Calculated properties

Task: estimate the r2SCAN result for Nb4Ni2C in Fd-3m.
Answer: field gradient Vzz (Ni) -4.01 ×10²¹ V/m², field gradient's asymmetry (Ni) 0.00, quadrupole coupling size (Ni) 15.7 MHz, highest NQR line (Ni) 7.86 MHz, field gradient Vzz (C) -0.12 ×10²¹ V/m² and field gradient's asymmetry (C) 0.00

Task: estimate the r2SCAN+rVV10 result for BaPb2GeCl8 in P2/m.
Answer: field gradient Vzz (Ge) 4.30 ×10²¹ V/m², field gradient's asymmetry (Ge) 0.29, quadrupole coupling size (Ge) 20.4 MHz and highest NQR line (Ge) 3.37 MHz

Task: estimate the r2SCAN+rVV10 result for C₆H₈BaO₁₀S₂ in P1̄.
Answer: field gradient Vzz (Ba) -5.68 ×10²¹ V/m², field gradient's asymmetry (Ba) 0.41, quadrupole coupling size (Ba) 32.4 MHz and highest NQR line (Ba) 16.6 MHz

Q: What does r2SCAN+U give for Ba2LaMoO6 in P21/c?
A: The field gradient Vzz (Ba) is -7.09 ×10²¹ V/m², the field gradient's asymmetry (Ba) is 0.37, the quadrupole coupling size (Ba) is 40.5 MHz, the highest NQR line (Ba) is 20.7 MHz, the field gradient Vzz (La) is 8.11 ×10²¹ V/m² and the field gradient's asymmetry (La) is 0.38.

Task: estimate the r2SCAN+rVV10 result for Na₂MnGeSe₄ in I4̄.
Answer: field gradient Vzz (Mn) 4.74 ×10²¹ V/m², field gradient's asymmetry (Mn) 0.00, quadrupole coupling size (Mn) 37.9 MHz, highest NQR line (Mn) 11.4 MHz, field gradient Vzz (Ge) 2.62 ×10²¹ V/m² and field gradient's asymmetry (Ge) 0.00

Task: estimate the r2SCAN+rVV10 result for TlCuSe in P4/nmm.
Answer: field gradient Vzz (Tl) 3.25 ×10²¹ V/m², field gradient's asymmetry (Tl) 0.00, field gradient Vzz (Cu) -0.79 ×10²¹ V/m², field gradient's asymmetry (Cu) 0.00, quadrupole coupling size (Cu) 4.19 MHz and highest NQR line (Cu) 2.10 MHz

Task: estimate the r2SCAN result for ScRhIn2 in Cmcm.
Answer: field gradient Vzz (Sc) 4.55 ×10²¹ V/m², field gradient's asymmetry (Sc) 0.51, quadrupole coupling size (Sc) 24.2 MHz, highest NQR line (Sc) 5.05 MHz, field gradient Vzz (Rh) -5.23 ×10²¹ V/m² and field gradient's asymmetry (Rh) 0.58

Q: What does r2SCAN give for Mg₂PdPt in Cmmm?
A: The field gradient Vzz (Mg) is -0.80 ×10²¹ V/m², the field gradient's asymmetry (Mg) is 0.43, the quadrupole coupling size (Mg) is 3.87 MHz, the highest NQR line (Mg) is 1.12 MHz, the field gradient Vzz (Pd) is 4.56 ×10²¹ V/m² and the field gradient's asymmetry (Pd) is 0.62.

Q: What does r2SCAN give for PtRh₂Te₂ in Ibam?
A: The field gradient Vzz (Rh) is 5.29 ×10²¹ V/m², the field gradient's asymmetry (Rh) is 0.29, the field gradient Vzz (Te) is -17.6 ×10²¹ V/m² and the field gradient's asymmetry (Te) is 0.31.

Task: estimate the r2SCAN result for Sc₄Rh₂ZnGa in R3̄m.
Answer: field gradient Vzz (Ga) 0.00 ×10²¹ V/m²

Q: What does r2SCAN give for Sc₁₂Co₆Ag in Im3̄?
A: The field gradient Vzz (Sc) is -2.00 ×10²¹ V/m², the field gradient's asymmetry (Sc) is 0.50, the quadrupole coupling size (Sc) is 10.6 MHz, the highest NQR line (Sc) is 2.22 MHz, the field gradient Vzz (Co) is 5.02 ×10²¹ V/m² and the field gradient's asymmetry (Co) is 0.56.

Q: What does r2SCAN give for RhIrO₄ in Cmmm?
A: The field gradient Vzz (Rh) is -3.33 ×10²¹ V/m².

Q: What does r2SCAN+rVV10 give for C₁₈H₃₀N₄S₂ in P1̄?
A: The field gradient Vzz (S) is -23.7 ×10²¹ V/m², the field gradient's asymmetry (S) is 0.75, the quadrupole coupling size (S) is 39.7 MHz and the highest NQR line (S) is 21.6 MHz.

Task: estimate the r2SCAN result for Na₂RuOsO₆ in P2₁/c.
Answer: field gradient Vzz (Na) -0.68 ×10²¹ V/m², field gradient's asymmetry (Na) 0.51, quadrupole coupling size (Na) 1.72 MHz, highest NQR line (Na) 0.894 MHz, field gradient Vzz (Ru) 0.69 ×10²¹ V/m² and field gradient's asymmetry (Ru) 0.91

Task: estimate the r2SCAN result for Ba₂Au₅Sn₃ in Ibam.
Answer: field gradient Vzz (Ba) -1.97 ×10²¹ V/m², field gradient's asymmetry (Ba) 0.86, quadrupole coupling size (Ba) 11.3 MHz and highest NQR line (Ba) 6.29 MHz

Task: estimate the r2SCAN+U result for FrMo(SO₄)₂ in P3̄.
Answer: field gradient Vzz (S) -3.05 ×10²¹ V/m², field gradient's asymmetry (S) 0.00, quadrupole coupling size (S) 5.12 MHz and highest NQR line (S) 2.56 MHz

Q: What does r2SCAN give for TiNbMo₂ in P4/mmm?
A: The field gradient Vzz (Ti) is 0.15 ×10²¹ V/m², the field gradient's asymmetry (Ti) is 0.00, the quadrupole coupling size (Ti) is 0.894 MHz, the highest NQR line (Ti) is 0.192 MHz, the field gradient Vzz (Nb) is -1.16 ×10²¹ V/m² and the field gradient's asymmetry (Nb) is 0.00.

Task: estimate the r2SCAN result for CuAl2Cr3S8 in R3m.
Answer: field gradient Vzz (Cu) -0.29 ×10²¹ V/m², field gradient's asymmetry (Cu) 0.45, quadrupole coupling size (Cu) 1.53 MHz, highest NQR line (Cu) 0.788 MHz, field gradient Vzz (Cr) 0.43 ×10²¹ V/m² and field gradient's asymmetry (Cr) 0.95

Q: What does r2SCAN give for Y₂Ru₅B₄ in Fmmm?
A: The field gradient Vzz (Y) is -9.29 ×10²¹ V/m², the field gradient's asymmetry (Y) is 0.40, the field gradient Vzz (B) is 0.99 ×10²¹ V/m², the field gradient's asymmetry (B) is 0.43, the quadrupole coupling size (B) is 0.970 MHz and the highest NQR line (B) is 0.500 MHz.

Task: estimate the r2SCAN result for RbNaPtS2 in Cmc21.
Answer: field gradient Vzz (Rb) 3.91 ×10²¹ V/m², field gradient's asymmetry (Rb) 0.08, quadrupole coupling size (Rb) 12.6 MHz, highest NQR line (Rb) 6.32 MHz, field gradient Vzz (Na) -0.67 ×10²¹ V/m² and field gradient's asymmetry (Na) 0.04

Task: estimate the r2SCAN+rVV10 result for C₂₂H₂₈N₂O₂S₂ in C2.
Answer: field gradient Vzz (O) -18.9 ×10²¹ V/m², field gradient's asymmetry (O) 0.84, quadrupole coupling size (O) 11.7 MHz, highest NQR line (O) 3.17 MHz, field gradient Vzz (N) -11.9 ×10²¹ V/m² and field gradient's asymmetry (N) 0.08

Task: estimate the r2SCAN result for Mo₂CrGe in P4₂/mmc.
Answer: field gradient Vzz (Mo) -4.54 ×10²¹ V/m², field gradient's asymmetry (Mo) 0.29, quadrupole coupling size (Mo) 2.41 MHz, highest NQR line (Mo) 0.712 MHz, field gradient Vzz (Cr) 1.45 ×10²¹ V/m² and field gradient's asymmetry (Cr) 0.00

Q: What does r2SCAN give for Ba₂SrPd₉ in R3̄m?
A: The field gradient Vzz (Ba) is -0.04 ×10²¹ V/m², the field gradient's asymmetry (Ba) is 0.00, the quadrupole coupling size (Ba) is 0.229 MHz, the highest NQR line (Ba) is 0.114 MHz, the field gradient Vzz (Sr) is 7.56 ×10²¹ V/m² and the field gradient's asymmetry (Sr) is 0.00.

Task: estimate the r2SCAN result for V₃CoRu₂ in P4/mmm.
Answer: field gradient Vzz (Co) 0.66 ×10²¹ V/m², field gradient's asymmetry (Co) 0.00, quadrupole coupling size (Co) 6.70 MHz, highest NQR line (Co) 1.43 MHz, field gradient Vzz (Ru) 0.75 ×10²¹ V/m² and field gradient's asymmetry (Ru) 0.00